Simulation summary

Formula; Symmetry; Functional; Result
Co2NbSi; Cm; r2SCAN; unit cell volume (Z = 6) 295.7 Å³
CuSScSe; P3m1, No. 156; r2SCAN; "cell volume V (4 atoms) 79.04 Å³; volume per atom 19.76 Å³"
B1 calcium sulfide; -; PBEsol; "unit cell volume (Z = 4) 179.3 Å³; volume per atom 22.42 Å³"
dicobalt germanide (Co2Ge); Pnma, No. 62; PBEsol; "unit cell volume (Z = 4) 132.7 Å³; volume per atom 11.06 Å³"
AlCu; Pm-3m, No. 221; optB86b-vdW; volume of the conventional unit cell (Z = 1) 26.36 Å³
Ge2MgSc2; P4/mbm, No. 127; PBEsol; "cell volume 188.5 Å³; number of atoms in the cell 10"
CuSe6Y3; P-1, No. 2; PET-MAD-S 1.6 (machine-learned potential); "cell volume V 254.1 Å³; number of formula units Z 1"
Ru5Ta2V; Pbam, No. 55; r2SCAN; "volume of the unit cell 233.5 Å³; number of atoms in the cell 16"
CdMgTe4Zn2; P-4m2, No. 115; r2SCAN; "volume of the unit cell (8 atoms) 251.9 Å³; volume per atom 31.48 Å³"
Na3ThY2; P-3m1, No. 164; r2SCAN; "unit cell volume 206.3 Å³; number of atoms in the cell 6"
Ti4GeB2P; P-6m2; PBEsol; "cell volume 108.1 Å³; number of atoms in the cell 8"
Ag3Br4Cu; R-3m, No. 166; PBE; volume of the unit cell (hexagonal axes, 24 atoms) 564.8 Å³
B2 uranium antimonide; -; PBEsol; "volume of the conventional unit cell (2 atoms) 49.28 Å³; volume per atom 24.64 Å³"
tin tungstate (SnWO4); Pnna, No. 52; r2SCAN; "cell volume V (Z = 4) 330.7 Å³; volume per atom 13.78 Å³"
AgY4Zn; P4/mmm, No. 123; SCAN; "volume of the unit cell 160.6 Å³; number of formula units Z 1"
KI; Fm-3m; PBEsol; conventional cell volume (8 atoms) 345.2 Å³